Simulation summary

With DFT-PBEsol, we obtain for In2GaAlP4 (space group Pm) (-2% uniaxial strain along [010]) a strain energy of 3.034 meV/atom and a uniaxial stress (+ tensile, − compressive) of -2.150 GPa.

Calculations on Si₃GeSn₂ (space group I4̄m2) (+1% biaxial strain in the (001) plane) with DFT-r2SCAN yield a strain energy of 1.821 meV/atom and an average in-plane stress (tensile positive) of 1.197 GPa.

Calculations on Hf₃MgN₄ (space group I4/mmm) (+1.5% uniaxial strain along [001]) with PET-MAD-S 1.6 (machine-learned potential) yield a strain energy of 3.589 meV/atom and a uniaxial stress (+ tensile, − compressive) of 6.509 GPa.

Calculations on C₃H₅N₉ (space group P1̄) (-3% biaxial strain in the (001) plane) with r2SCAN+D3(BJ) yield a strain energy of 2.885 meV/atom and an average in-plane stress (tensile positive) of -1.705 GPa.

With MACE-MPA-0 (machine-learned potential), we obtain for CdCN₂ (space group R3̄m) (+3.6% shear strain between [11-20] and [0001]) a strain energy of 0.950 meV/atom and a shear component of the stress tensor of 0.612 GPa.

With DFT-HSE06, we obtain for AuW₃ (space group Pm3̄n) (+1.6% uniaxial strain along [111], other dimensions held) a strain energy of 3.017 meV/atom and a uniaxial stress (+ tensile, − compressive) of 3.952 GPa.

Calculations on AuPtCa₂ (space group Amm2) (+2.4% uniaxial strain along [100]) with optB88-vdW (remark: doubtful) yield a strain energy of 2.325 meV/atom.

Calculations on SnCdLi₂Br₆ (space group R3) (+1.5% biaxial strain in the (10-10) plane) with DFT-PBEsol yield a strain energy of 1.406 meV/atom and an average in-plane stress (tensile positive) of 0.559 GPa.